Simulation summary

A tin substitutional on indium in In2Se3 (indium(III) selenide) (space group Cc, #9) (site 4a at 0.03 0.26 0.5, in the growth that favours it most) was studied in r²SCAN+rVV10 with HSE06 band edges, where its formation energy in the +1 charge state with the Fermi level at the valence band maximum equals -0.37 eV and its formation energy in the -1 charge state with the Fermi level at the valence band maximum equals 2.25 eV.

Antisite gallium on the selenium sublattice in chalcopyrite silver gallium selenide (in the growth that favours it most) was studied in r²SCAN with HSE06 band edges (remark: further charges may be stable), where its formation energy in the +3 charge state with the Fermi level at the valence band maximum equals 1.56 eV, its formation energy in the +2 charge state with the Fermi level at the valence band maximum equals 1.75 eV, its formation energy in the +1 charge state with the Fermi level at the valence band maximum equals 1.63 eV, its formation energy in the 0 charge state with the Fermi level at the valence band maximum equals 2.44 eV, its formation energy in the -1 charge state with the Fermi level at the valence band maximum equals 3.56 eV and its formation energy in the -2 charge state with the Fermi level at the valence band maximum equals 5.95 eV.

A copper-site vacancy in I-copper tungsten sulfide (in the growth that favours it most) was studied in r²SCAN+rVV10 with HSE06 band edges, where its formation energy in the 0 charge state with the Fermi level at the valence band maximum equals 1.61 eV and its formation energy in the -1 charge state with the Fermi level at the valence band maximum equals 1.81 eV.

A fluorine substitutional on sulfur in Ni3Ta2S8 (space group Pbam, #55) (site 4h at 0.08 0.36 0.5, in the growth that favours it most) was studied in r²SCAN with HSE06 band edges (remark: further charges may be stable), where its formation energy in the +1 charge state with the Fermi level at the valence band maximum equals 0.57 eV and its formation energy in the -1 charge state with the Fermi level at the valence band maximum equals 2.54 eV.

Co on Sb's site in Ba2BiSbO6 (space group C2/m) (in the growth that favours it most) was studied in r²SCAN with HSE06 band edges (remark: further charges may be stable), where its formation energy in the -2 charge state with the Fermi level at the valence band maximum equals 3.29 eV, its formation energy in the -3 charge state with the Fermi level at the valence band maximum equals 4.96 eV and its formation energy in the -4 charge state with the Fermi level at the valence band maximum equals 8.41 eV.

A tellurium-site vacancy in TiCu2Te3 (space group C2/m, #12) (site 4i at 0.42 0 0.64, in the growth that favours it most) was studied in r²SCAN with HSE06 band edges (remark: further charges may be stable), where its formation energy in the +2 charge state with the Fermi level at the valence band maximum equals 1.89 eV and its formation energy in the +1 charge state with the Fermi level at the valence band maximum equals 1.87 eV.

Within r²SCAN with HSE06 band edges, a fluorine substitutional on oxygen in Ca4LaO(BO3)3 (lanthanum calcium oxyborate) (space group Cm, #8) (site 2a at 0.17 0 0.08, in the growth that favours it most) is found to have a formation energy in the +1 charge state with the Fermi level at the valence band maximum of -3.22 eV, a formation energy in the 0 charge state with the Fermi level at the valence band maximum of 1.92 eV and a formation energy in the -1 charge state with the Fermi level at the valence band maximum of 7.31 eV.

Within r²SCAN with HSE06 band edges, Pm on Y's site in SrY2S4 (space group Pnma) (site 4c at 0.07 0.25 0.39, in the growth that favours it most) is found to have a formation energy in the +2 charge state with the Fermi level at the valence band maximum of 0.39 eV and a formation energy in the 0 charge state with the Fermi level at the valence band maximum of 0.03 eV.

A native titanium interstitial in h-barium titanate (in the growth that favours it most) was studied in r²SCAN with HSE06 band edges (remark: further charges may be stable; The perfect crystal gains by a distortion that a defect or a carrier set off in another calculation, so it is probably unstable at 0 K, and these numbers are for the undistorted form), where its formation energy in the +3 charge state with the Fermi level at the valence band maximum equals -5.88 eV.

Br on S's site in GaS (space group P-6m2) (site 2i at 2/3 1/3 0.15, in the growth that favours it most) was studied in r²SCAN+rVV10 with HSE06 band edges, where its formation energy in the +1 charge state with the Fermi level at the valence band maximum equals -0.14 eV, its formation energy in the 0 charge state with the Fermi level at the valence band maximum equals 1.53 eV and its formation energy in the -1 charge state with the Fermi level at the valence band maximum equals 3.38 eV.

Within r²SCAN with HSE06 band edges, a fluorine substitutional on oxygen in Bi3LuO6 (space group R-3, #148) (site 18f at 0.02 0.17 0.87, in the growth that favours it most) is found to have a formation energy in the +1 charge state with the Fermi level at the valence band maximum of -1.92 eV and a formation energy in the -1 charge state with the Fermi level at the valence band maximum of 3.71 eV.

Within r²SCAN+rVV10 with HSE06 band edges, a hydrogen interstitial defect in AlZnSbTe (space group R3m, #160) (in the growth that favours it most) is found to have a formation energy in the +1 charge state with the Fermi level at the valence band maximum of 1.08 eV, a formation energy in the 0 charge state with the Fermi level at the valence band maximum of 2.60 eV and a formation energy in the -1 charge state with the Fermi level at the valence band maximum of 2.74 eV.

P vacancy in Zn2Si2As3P (space group C2) (in the growth that favours it most) was studied in r²SCAN with HSE06 band edges (remark: further charges may be stable), where its formation energy in the +1 charge state with the Fermi level at the valence band maximum equals 1.62 eV, its formation energy in the 0 charge state with the Fermi level at the valence band maximum equals 2.42 eV, its formation energy in the -1 charge state with the Fermi level at the valence band maximum equals 3.19 eV, its formation energy in the -2 charge state with the Fermi level at the valence band maximum equals 4.64 eV and its formation energy in the -3 charge state with the Fermi level at the valence band maximum equals 6.52 eV.

An oxygen substitutional on phosphorus in Al2Ga3P3S3 (space group Pmm2, #25) (site 2g at 0 0.17 0.24, in the growth that favours it most) was studied in r²SCAN with HSE06 band edges (remark: further charges may be stable), where its formation energy in the +1 charge state with the Fermi level at the valence band maximum equals 1.61 eV, its formation energy in the 0 charge state with the Fermi level at the valence band maximum equals 3.07 eV, its formation energy in the -1 charge state with the Fermi level at the valence band maximum equals 4.48 eV, its formation energy in the -2 charge state with the Fermi level at the valence band maximum equals 7.50 eV and its formation energy in the -3 charge state with the Fermi level at the valence band maximum equals 10.28 eV.

A native strontium interstitial in Sr3GeO5 (space group P4/ncc, #130) (in the growth that favours it most) was studied in r²SCAN with HSE06 band edges (remark: further charges may be stable), where its formation energy in the +1 charge state with the Fermi level at the valence band maximum equals 2.78 eV and its formation energy in the 0 charge state with the Fermi level at the valence band maximum equals 5.77 eV.

Within r²SCAN with HSE06 band edges, P on Si's site in KBaYSi2O7 (space group P21/c) (site 4e at 0.33 0.73 0.38, in the growth that favours it most) is found to have a formation energy in the +1 charge state with the Fermi level at the valence band maximum of -3.37 eV and a formation energy in the -1 charge state with the Fermi level at the valence band maximum of 6.83 eV.

Within r²SCAN with HSE06 band edges, interstitial H in gamma-Ca2SiO4 (space group Pnma) (in the growth that favours it most) is found to have a formation energy in the +1 charge state with the Fermi level at the valence band maximum of -1.81 eV and a formation energy in the -1 charge state with the Fermi level at the valence band maximum of 5.65 eV.

Within r²SCAN with HSE06 band edges, a hydrogen interstitial defect in Bi2O3 (bismuth oxide) (space group P21/c, #14) (in the growth that favours it most) is found to have a formation energy in the +1 charge state with the Fermi level at the valence band maximum of -1.25 eV and a formation energy in the -1 charge state with the Fermi level at the valence band maximum of 3.67 eV.

A thulium substitutional on zinc in chalcopyrite zinc germanium arsenide (in the growth that favours it most) was studied in r²SCAN with HSE06 band edges (remark: further charges may be stable), where its formation energy in the +1 charge state with the Fermi level at the valence band maximum equals 1.80 eV, its formation energy in the 0 charge state with the Fermi level at the valence band maximum equals 2.83 eV and its formation energy in the -1 charge state with the Fermi level at the valence band maximum equals 4.32 eV.

A tin substitutional on indium in ordered In0.75Ga0.25N (space group Cm, #8) (site 2a at 0.49 0 0.49, in equilibrium with the phases into which the crystal would decompose) was studied in r²SCAN with HSE06 band edges (remark: further charges may be stable; Its formation energy is below zero at every Fermi level, so either the crystal takes up this defect in bulk, or a competing phase that would limit it isn't listed), where its formation energy in the +1 charge state with the Fermi level at the valence band maximum equals -1.46 eV and its formation energy in the 0 charge state with the Fermi level at the valence band maximum equals -0.46 eV.

Within r²SCAN+rVV10 with HSE06 band edges, a hydrogen interstitial defect in AgBaAs (space group P63/mmc, #194) (in the growth that favours it most) is found to have a formation energy in the +1 charge state with the Fermi level at the valence band maximum of 1.35 eV, a formation energy in the 0 charge state with the Fermi level at the valence band maximum of 1.20 eV and a formation energy in the -1 charge state with the Fermi level at the valence band maximum of 1.20 eV.

Within r²SCAN with HSE06 band edges, a terbium substitutional on strontium in NZP-type SrZr4P6O24 (in the growth that favours it most) is found to have a formation energy in the +1 charge state with the Fermi level at the valence band maximum of -2.25 eV, a formation energy in the 0 charge state with the Fermi level at the valence band maximum of 3.01 eV and a formation energy in the -1 charge state with the Fermi level at the valence band maximum of 8.92 eV.

Within r²SCAN+rVV10 with HSE06 band edges, Cd on In's site in AgCdInSe3 (space group Cm) (in the growth that favours it most) (remark: further charges may be stable) is found to have a formation energy in the +1 charge state with the Fermi level at the valence band maximum of 1.41 eV, a formation energy in the 0 charge state with the Fermi level at the valence band maximum of 0.58 eV and a formation energy in the -1 charge state with the Fermi level at the valence band maximum of 0.76 eV.

Within r²SCAN+rVV10 with HSE06 band edges, a europium substitutional on calcium in CaBa2Te3 (space group P-3m1, #164) (in the growth that favours it most) is found to have a formation energy in the +1 charge state with the Fermi level at the valence band maximum of -0.61 eV and a formation energy in the 0 charge state with the Fermi level at the valence band maximum of -0.05 eV.

Within r²SCAN with HSE06 band edges, a native sulfur interstitial in InSc3S6 (space group R3, #146) (in the growth that favours it most) (remark: further charges may be stable) is found to have a formation energy in the +4 charge state with the Fermi level at the valence band maximum of -1.08 eV, a formation energy in the +3 charge state with the Fermi level at the valence band maximum of -0.62 eV, a formation energy in the +2 charge state with the Fermi level at the valence band maximum of -0.07 eV, a formation energy in the +1 charge state with the Fermi level at the valence band maximum of 0.70 eV, a formation energy in the 0 charge state with the Fermi level at the valence band maximum of 1.15 eV and a formation energy in the -2 charge state with the Fermi level at the valence band maximum of 5.47 eV.

Within r²SCAN with HSE06 band edges, a magnesium substitutional on gallium in ordered Ga0.5Al0.5F3 (space group R-3, #148) (in the growth that favours it most) (remark: further charges may be stable) is found to have a formation energy in the -1 charge state with the Fermi level at the valence band maximum of 4.02 eV.

A hydrogen interstitial defect in CsTa3O12Se2 (space group P-3m1, #164) (in the growth that favours it most) was studied in r²SCAN with HSE06 band edges (remark: further charges may be stable), where its formation energy in the +1 charge state with the Fermi level at the valence band maximum equals -2.20 eV and its formation energy in the -1 charge state with the Fermi level at the valence band maximum equals 5.79 eV.

A sodium substitutional on antimony in antimonselite (antimony selenide) (site 4c at 0.03 0.25 0.17, in the growth that favours it most) was studied in r²SCAN+rVV10 with HSE06 band edges (remark: further charges may be stable), where its formation energy in the 0 charge state with the Fermi level at the valence band maximum equals 0.76 eV, its formation energy in the -1 charge state with the Fermi level at the valence band maximum equals 1.41 eV and its formation energy in the -2 charge state with the Fermi level at the valence band maximum equals 1.45 eV.

A zirconium substitutional on terbium in Ag2ErTbSe4 (space group Cmm2, #35) (in the growth that favours it most) was studied in r²SCAN with HSE06 band edges (remark: further charges may be stable), where its formation energy in the +1 charge state with the Fermi level at the valence band maximum equals 0.06 eV, its formation energy in the 0 charge state with the Fermi level at the valence band maximum equals 1.25 eV and its formation energy in the -1 charge state with the Fermi level at the valence band maximum equals 3.12 eV.

Within r²SCAN+rVV10 with HSE06 band edges, Li on Cd's site in stannite Cu2CdSiTe4 (space group I-42m) (in the growth that favours it most) is found to have a formation energy in the 0 charge state with the Fermi level at the valence band maximum of 0.54 eV and a formation energy in the -1 charge state with the Fermi level at the valence band maximum of 0.57 eV.

Nb vacancy in NbSeCl3 (space group P2/c) (in the growth that favours it most) was studied in r²SCAN+rVV10 with HSE06 band edges, where its formation energy in the -1 charge state with the Fermi level at the valence band maximum equals 2.63 eV, its formation energy in the -2 charge state with the Fermi level at the valence band maximum equals 4.24 eV and its formation energy in the -3 charge state with the Fermi level at the valence band maximum equals 6.39 eV.

Interstitial Ca in Ca3AsN (space group Pnma) (in the growth that favours it most) was studied in r²SCAN with HSE06 band edges (remark: further charges may be stable), where its formation energy in the +1 charge state with the Fermi level at the valence band maximum equals 2.29 eV and its formation energy in the 0 charge state with the Fermi level at the valence band maximum equals 3.98 eV.